Simulation summary

crystal & space group & system & method & remark & result & experimental value \\
\hline
tetragonal Ni$_{4}$V$_{4}$NbP$_{4}$ & I4/m, no. 87 & - & DFT (r2SCAN) & metallic, and in good metals electrons carry most of the heat & ratio of bulk modulus to shear modulus 1.89; longitudinal wave speed c$_{L}$ 7.19 km/s; transverse sound velocity 4.00 km/s; average elastic wave velocity v$_{m}$ 4.46 km/s; characteristic Debye temperature Θ 579 K; minimum lattice thermal conductivity κ$_{min}$ 1.6 W m⁻¹ K⁻¹ & - \\
β-Nb2C & P-31m & (10-10) surface, 6.2 Å film & hybrid DFT (HSE06) & doubtful: it includes the strain energy of another functional's geometry & specific surface energy 3.2 J m-2 & - \\
KCrF6 & R-3 & - & GW (G₀W₀@r2SCAN) & - & energy separation between the spin-up and spin-down valence band maxima 1.85 eV; abs(E$_{CBM}$↑ − E$_{CBM}$↓) 0.74 eV; Z(VBM) 0.70; QP weight at the CBM 0.70 & - \\
monoclinic YbKSiS$_{4}$ & P2$_{1}$, no. 4 & at the r2SCAN geometry & hybrid DFT (HSE06) & - & computed E$_{gap}$ 2.0 eV & YbKSiS4 (monoclinic): band gap 2.34 eV (single crystal) \\
Rb4OBr2 & I4/mmm & - & HSE06+SOC & - & intrinsic thermopower at 900 K with a scattering rate proportional to the density of states -926 μV K⁻¹ & - \\
tetragonal Ba$_{5}$SbP$_{2}$ & I4/mcm, no. 140 & - & r2SCAN+rVV10 & - & ΔE$_{f}$ -1.2 eV per atom & - \\
Li$_{3}$N(10$\bar{1}$0) covered by Cu$_{3}$VS$_{4}$(100) & - & - & r2SCAN+rVV10 with HSE06 band edges & - & valence-band offset (Cu$_{3}$VS$_{4}$ minus Li$_{3}$N) -1.00 eV; conduction-band offset (Cu$_{3}$VS$_{4}$ minus Li$_{3}$N) -1.01 eV & - \\
orthorhombic Cs$_{2}$Te$_{3}$ & Cmc2$_{1}$, no. 36 & conduction electrons & HSE06+SOC & - & Seebeck coefficient S at T = 600 K and doping concentration 1e+18 cm⁻³ -534 μV K⁻¹; Seebeck coefficient S at T = 600 K and doping concentration 1e+19 cm⁻³ -338 μV K⁻¹; Seebeck coefficient S at T = 600 K and doping concentration 1e+20 cm⁻³ -155 μV K⁻¹; Seebeck coefficient S at T = 600 K and doping concentration 1e+21 cm⁻³ -37 μV K⁻¹ & - \\
C11H14N2O & C2/c & - & r2SCAN+rVV10 & - & electron density-of-states effective mass 3.0 m_e; effective density of states in the conduction band at 300 K 1.3e+20 per cm³; spacing of the two lowest CBs 0.50 eV; effective mass (holes) 14 m_e; density of states effective mass of holes 15 m_e; hole effective density of states (Nv) at 300 K 1.5e+21 per cm³ & - \\
Fm-3m BaTe(100) on I4/mmm Sr4P2O(001) & - & - & r2SCAN+rVV10 & - & W$_{sep}$ 0.951 J m-2; shortest interatomic distance across the interface 3.21 Å; potential step due to the interface dipole 0.813 eV & - \\
Hf2ZrTaFe8 & P3m1 & - & DFT (r2SCAN) & - & Fe 3d orbital occupancy per atom 6.7; occupied Fe 3d band center relative to the Fermi level -2.60 eV & - \\
RuO$_{2}$(100) on a ZnSb$_{2}$O$_{6}$(100) substrate, lattice match 3 & - & - & r2SCAN+rVV10 & this method failed a lab check: work of separation & W$_{sep}$ 0.856 J m-2 & - \\
monoclinic TiCuLa$_{2}$O$_{6}$ & P2$_{1}$/c, no. 14 & - & r2SCAN+U & - & largest spin magnetic moment in an atom-centered sphere 0.72 μ_B; energy of the lowest competing magnetic order relative to the lowest altermagnetic order -4.2 meV per magnetic atom & - \\
monoclinic ordered Rb$_{3}$AuI$_{0.5}$Br$_{1.5}$ & C2, no. 5 & constrained to the Cs$_{6}$Au$_{2}$IBr$_{3}$ lattice & DFT (PBEsol) & - & static ε$_{r}$ 8 & - \\
tetragonal AlKSe$_{2}$ & I$\bar{4}$2d, no. 122 & under 4 GPa pressure & hybrid DFT (HSE06) & - & volume 25 Å3/atom & - \\
monoclinic InNi$_{2}$Zr$_{2}$Sb & Pm, no. 6 & - & r2SCAN shifted to the HSE06 gap & - & real part of the refractive index at 589 nm with the electric field 13° off the a axis 4.39; n$_{b}$(589 nm) 4.58; index of refraction at 589 nm for light polarized 32° from the c-axis 4.56 & - \\
monoclinic HgMg$_{2}$Se$_{3}$ & Cc, no. 9 & - & r2SCAN+rVV10 & - & vibrational contribution to the free energy at 50 K 29 meV atom⁻¹; vibrational contribution to the free energy at 100 K 23 meV atom⁻¹; vibrational contribution to the free energy at 200 K -1 meV atom⁻¹; vibrational contribution to the free energy at 298 K -36 meV atom⁻¹; vibrational contribution to the free energy at 600 K -185 meV atom⁻¹; vibrational contribution to the free energy at 1000 K -442 meV atom⁻¹ & - \\
orthorhombic RhTiAs & Pnma, no. 62 & - & DFT (r2SCAN) & - & rms displacement u$_{rms}$ of Ti along [100] at T = 298 K 0.069 Å; root mean square displacement (RMSD) of Ti along the crystallographic b axis at 298 K 0.078 Å; root mean square atomic displacement (Ti, ∥ c, 298 K) 0.071 Å; rms displacement u$_{rms}$ of Rh along [100] at T = 298 K 0.068 Å; root mean square displacement (RMSD) of Rh along the crystallographic b axis at 298 K 0.068 Å; root mean square atomic displacement (Rh, ∥ c, 298 K) 0.069 Å & - \\
tetragonal PdCs$_{2}$I$_{2}$Br$_{4}$ & I4/mmm, no. 139 & absolute temperature 300 K & r2SCAN+rVV10 & - & phonon frequency at which cumulative κ$_{lat}$ reaches 50% of the total 27 1/cm; phonon frequency at which cumulative κ$_{lat}$ reaches 90% of the total 54 1/cm & - \\
monoclinic Ti$_{2}$TeSe$_{6}$ & C2/m, no. 12 & conduction electrons & HSE06+SOC & - & (S²σ/τ)_max at T = 300 K 23 ×10¹⁰ W/(m K² s); (S²σ/τ)_max at T = 600 K 44 ×10¹⁰ W/(m K² s); (S²σ/τ)_max at T = 900 K 57 ×10¹⁰ W/(m K² s) & - \\
Co2FeSnO6 & R3 & - & hybrid DFT (HSE06) & - & max. abs. magnetic moment per Fe atom (within atomic spheres) 4.02 μ_B; max. abs. magnetic moment per Co atom (within atomic spheres) 2.56 μ_B & - \\
orthorhombic Al$_{10}$Ni$_{2}$Ca & Cmcm, no. 63 & - & DFT (r2SCAN) & - & color coordinate L* 86; a* 0.00; b* 1; CIELAB chroma C* 1 & - \\
monoclinic Zr$_{12}$Si$_{4}$O$_{31}$F & Cm, no. 8 & - & DFT (PBEsol) & doubtful: the moment doesn't fit the electron count, so bands are partly filled on this k-mesh & maximum local spin moment 0.148 μ_B & - \\
amorphous Hf74Al17Sc9 oxynitride with 17% N & - & - & r2SCAN+rVV10 & a learned potential made the glass & material density 8.561 g/cc; E 163.787 GPa; average coordination number of the cations 6.014; average bond length 2.089 Å; formation energy per atom -3.302 eV per atom & - \\